CuInxB1−xSe2 (x = 0.625) (I-42d), random alloy / r2SCAN / mixing energy: 45.6 meV/atom / interaction parameter: 0.778 eV per shared site / density: 5.75 g/cm³ / volume above Vegard's law: -0.1 %
LaNiPN (P4/nmm) / r2SCAN / quadrupole coupling size (Ni): 1.84 MHz / highest NQR line (Ni): 0.922 MHz / field gradient Vzz (P): 4.19 ×10²¹ V/m² / field gradient's asymmetry (P): 0.00 / field gradient Vzz (N): 2.61 ×10²¹ V/m² / field gradient's asymmetry (N): 0.00
Sb2Se2S (R3m), electrons / r2SCAN with spin–orbit coupling (remark: The undoped crystal's own electrons and holes change the coefficient by 10 μV/K or more up to 10¹⁸ per cm³ at 600 K and up to 10¹⁹ at 900 K, and the second set's often at heavier doping and lower temperature too. Those values hang on the gap, and on giving electrons and holes the same relaxation time. r2SCAN usually makes a gap too narrow. HSE06 gives these bands a gap of 0.55 eV) / Seebeck coefficient at 300 K (doping 1e+18 per cm³): -347 μV/K / Seebeck coefficient at 300 K (doping 1e+19 per cm³): -166 μV/K / Seebeck coefficient at 300 K (doping 1e+20 per cm³): -60 μV/K
Sr17Ge6N14 (P-1) / r2SCAN / energy above hull: 14 meV/atom / cohesive energy: 4.04 eV/atom / density: 4.56 g/cm³
Nb3Cu2 (I4/mmm) / PBEsol / density of states within about 0.2 eV of the Fermi level: 0.615 states/eV per atom / shear modulus (Hill average): 62.68 GPa / Young's modulus (Hill average): 168.2 GPa / elastic constant C11: 245.1 GPa / elastic constant C12: 154.6 GPa / elastic constant C13: 124.8 GPa
TlSO3Cl (R-3m) / r2SCAN / field gradient Vzz (S): 6.92 ×10²¹ V/m² / field gradient's asymmetry (S): 0.00 / quadrupole coupling size (S): 11.6 MHz / highest NQR line (S): 5.81 MHz / field gradient Vzz (Cl): 27.9 ×10²¹ V/m² / field gradient's asymmetry (Cl): 0.00
ScAgS2 (P-42_1m) / PET-OMat-S (machine-learned potential) (remark: without LO-TO splitting) / highest zone-center phonon frequency: 300 cm-1
Ca2GeO4 (calcium orthogermanate) (Pnma), V(O)^{×}, site 4c at 0.41 0.25 0.26, O-rich / r2SCAN / formation energy: 4.38 eV
Ca3BiAs (Pmmn), electrons / r2SCAN with spin–orbit coupling (remark: The undoped crystal's own electrons and holes change the coefficient by 10 μV/K or more up to 10¹⁹ per cm³ at 900 K, and the second set's often at heavier doping and lower temperature too. Those values hang on the gap, and on giving electrons and holes the same relaxation time. r2SCAN usually makes a gap too narrow. HSE06 gives these bands a gap of 0.90 eV) / highest power factor over relaxation time (300 K): 17 ×10¹⁰ W/(m K² s) / highest power factor over relaxation time (600 K): 38 ×10¹⁰ W/(m K² s) / highest power factor over relaxation time (900 K): 54 ×10¹⁰ W/(m K² s)
BeCN2 (I-42d), P(N) / HSE06 / transition level above valence band (+4/+2): 0.70 eV / transition level below conduction band (+4/+2): 5.10 eV / transition level above valence band (+2/+1): 1.01 eV / transition level below conduction band (+2/+1): 4.79 eV / transition level above valence band (+1/0): 1.43 eV / transition level below conduction band (+1/0): 4.37 eV
Cu2InGaS4 (I-4), S vacancy, in the growth that favours it most / r2SCAN with HSE06 band edges / formation energy with Fermi level in mid gap: 1.35 eV
PbCd4S3Se2 (Imm2) / PBEsol / volume: 27.8 Å³/atom
WMoSe3S (P-6m2) / r2SCAN with spin–orbit coupling / conduction spin splitting: 18 meV
Sc9Hf2Zr (Immm), -1.5% uniaxial strain along [010] / PBEsol (remark: without LO-TO splitting) / highest zone-center phonon frequency: 210 cm-1
Pb4Ta2O9 (P6_3/m) / r2SCAN (remark: doubtful) / mean electron effective mass: 3.80 m_e
Cu2FeSnS4 (CFTS) (I-42m) / r2SCAN / rms displacement at 298 K (Cu, c): 0.127 Å / rms displacement at 298 K (Cu, perpendicular to c): 0.123 Å / rms displacement at 298 K (Fe, c): 0.105 Å / rms displacement at 298 K (Fe, perpendicular to c): 0.099 Å / rms displacement at 298 K (Sn, c): 0.097 Å / rms displacement at 298 K (Sn, perpendicular to c): 0.094 Å
VO3H (P21/m) / r2SCAN+rVV10 / nearest neighbours (O–H): 1.00 Å / nearest neighbours (V–O): 1.59 Å
vanadium pentoxide (001) [P2_1/m]/scandium vanadate (100) [I4_1/amd] interface / r2SCAN+rVV10 / work of separation: 0.47 J/m² / shortest distance across: 2.39 Å / interface dipole: -0.73 eV
YPtAsO6 (P312) / HSE06 / computed least direct gap: 4.41 eV
In3AlO6 (R-3), N(O), site 18f at 0.02 0.2 0.4, in the growth that favours it most / r2SCAN with HSE06 band edges / formation energy with Fermi level in mid gap: 3.04 eV
Heusler Co2FeIn (Fm-3m) / r2SCAN / elastic constant C12: 132.7 GPa / elastic constant C44: 104.6 GPa / largest spin moment on one atom: 3.059 μB / Poisson's ratio (Hill average): 0.302 / longitudinal speed of sound in a polycrystal: 5.338 km/s / transverse speed of sound in a polycrystal: 2.842 km/s
CsAuCl4 (C2/c) / r2SCAN+rVV10 / hole mass (at 11° from the normal to the bc plane): 1.8 m_e / hole mass (along b): 3.1 m_e / hole mass (at 11° from c): 6.6 m_e
Zr2InZn (P4/mmm) / PBEsol (remark: without LO-TO splitting) / highest zone-center phonon frequency: 204 cm-1
BaLa2O4 (Cmcm) / r2SCAN shifted to the HSE06 gap / refractive index at long wavelengths: 1.97 / electronic permittivity: 3.90 / refractive index at 589 nm: 2.01 / birefringence at long wavelengths: 0.051 / birefringence at 589 nm: 0.057 / Abbe number: 35
YMoC2 (Pnma) / r2SCAN / volume: 13.0 Å³/atom
Y2Co2In (Immm) / r2SCAN / plasma frequency: 3.33 eV / rms Fermi velocity: 3.32 ×10⁵ m/s / resistivity times mean free path: 17.4 ×10⁻¹⁶ Ω m² / lowest plasma frequency: 3.10 eV / highest plasma frequency: 3.66 eV / resistivity times mean free path along best axis: 16.6 ×10⁻¹⁶ Ω m²
B2 ruthenium aluminide (Pm-3m), +1.5% biaxial strain in the (110) plane / HSE06 / lowest optical phonon at the zone centre (negative if imaginary): 286.0 cm⁻¹
Li3SbS3 (lithium thioantimonite) (Pna2_1) / r2SCAN (remark: without LO-TO splitting) / highest zone-center phonon frequency: 407 cm-1
ZrTi5C6 (P-3m1) / r2SCAN+SOC / density of states within about 0.4 eV of the Fermi level: 0.141 states/eV per atom
VNi2Ru (P4/mmm) / r2SCAN with spin–orbit coupling / orbital moments (spins along c, V): -0.007 μB / orbital moments (spins along c, Ni): 0.025 μB / orbital moments (spins along a, V): -0.004 μB / orbital moments (spins along a, Ni): 0.021 μB
Rb(NH3)2I (C2/c) / r2SCAN+rVV10 / electrons per atom (filled shells, I 5p): 5.7 / band centre from the valence band top (filled shells, I 5p): -0.35 eV
SrIr2O5 (P-1) / r2SCAN / computed least direct gap: 0.35 eV